DFT-r2SCAN gives Ag4Au8Ga (Pmm2) an imaginary part of the dielectric constant due to interband transitions at 3 eV of 5.3 and an imaginary part of the dielectric constant due to interband transitions at 5 eV of 4.5.